Crystal & Space group & Functional & ε″ (interband, 3 eV) & ε″ (interband, 5 eV) \\
\hline
TaNb₂Ga₂ & P4/mbm & DFT-r2SCAN & 16 & 11 \\